DFT results

crystal & symmetry & method & remark & result \\
\hline
Ru$_{5}$Sn$_{2}$Si & I4/mmm, no. 139 & PBEsol & doubtful & conventional cell volume 236.4 Å³; number of formula units Z 2 \\
Pb$_{2}$GeSiO$_{8}$ & Pmmm, no. 47 & PBEsol & - & unit cell volume 137.9 Å³; number of formula units Z 1 \\
Ti4CoSn & P4/mcc & PET-OMat-S (machine-learned potential) & - & conventional cell volume (Z = 2) 206.4 Å³ \\
Ti$_{4}$NiAg & P4/mmm, no. 123 & EAM (force field) & - & volume of the unit cell (Z = 1) 99.93 Å³ \\
CdZn$_{4}$S$_{5}$ & R3m, no. 160 & PET-MAD-S 1.6 (machine-learned potential) & - & unit cell volume (hexagonal axes) 620.2 Å³; number of atoms in the cell 30 \\
Cs$_{2}$SnSb$_{2}$S$_{6}$ & P$\bar{3}$, no. 147 & r²SCAN & - & conventional cell volume (Z = 1) 339.9 Å³ \\
BeSnGe$_{2}$P$_{4}$ & I$\bar{4}$, no. 82 & MS0 & - & conventional cell volume (Z = 2) 331.0 Å³ \\
Sr$_{4}$In$_{3}$Al & Pmm2, no. 25 & MACE-MPA-0 (machine-learned potential) & - & conventional cell volume 276.1 Å³; number of formula units Z 1 \\
cobalt(III) bromide & P6$_{3}$/mcm, no. 193 & rev-vdW-DF2 & - & conventional cell volume (Z = 2) 202.0 Å³ \\
HfZr$_{2}$SiO$_{8}$ & Pmm2, no. 25 & PBE & - & volume of the conventional unit cell (Z = 1) 131.5 Å³ \\
SnNi$_2$Er & #194 & PBE & - & unit-cell volume 414.5 Å³; number of atoms in the cell 24 \\
Ti6Al2C & P-3m1 & r²SCAN & - & volume of the unit cell 138.7 Å³; number of atoms in the cell 9 \\
LaVO3 & Pnma & PBEsol & - & volume of the unit cell 234.9 Å³; number of atoms in the cell 20 \\
Ba$_{2}$SrV$_{2}$O$_{8}$ & R$\bar{3}$m, no. 166 & HSE06 & - & volume of the conventional unit cell (hexagonal axes, Z = 3) 602.3 Å³ \\
CaCo$_{2}$As$_{2}$ & P$\bar{3}$m1, no. 164 & PET-OMat-S (machine-learned potential) & - & unit-cell volume (Z = 1) 89.19 Å³; volume per atom 17.84 Å³ \\
In$_{8}$Sn$_{3}$ & C2/m, no. 12 & r²SCAN & - & unit-cell volume (22 atoms) 585.5 Å³ \\
Mg$_{2}$ZrTiO$_{6}$ & R3, no. 146 & PBEsol & - & unit cell volume (hexagonal axes) 323.9 Å³; number of formula units Z 3; volume per atom 10.80 Å³ \\
Pt2GeSi2 & P21/m & PBEsol & - & unit cell volume 169.0 Å³; number of formula units Z 2; volume per atom 16.90 Å³ \\
Rh2CuAl3 & P4/mmm & N12 & - & cell volume (6 atoms) 78.13 Å³ \\
LiPdCu4 & Cmmm & r²SCAN & - & unit cell volume 145.0 Å³; number of formula units Z 2; volume per atom 12.08 Å³ \\
Mg$_{3}$Se$_{2}$Te & P3m1, no. 156 & PBEsol & - & unit cell volume (Z = 2) 340.5 Å³; volume per atom 28.38 Å³ \\
CaAl$_{2}$TiO$_{6}$ & P4/mmm, no. 123 & PBEsol & - & volume of the conventional unit cell (10 atoms) 95.31 Å³; volume per atom 9.530 Å³ \\
TiAl$_{4}$ & R$\bar{3}$m, no. 166 & r²SCAN & - & volume of the conventional unit cell (hexagonal axes, Z = 3) 245.2 Å³ \\
rhodium vanadate & Cmcm, no. 63 & r²SCAN & - & unit-cell volume 288.2 Å³; number of atoms in the cell 24 \\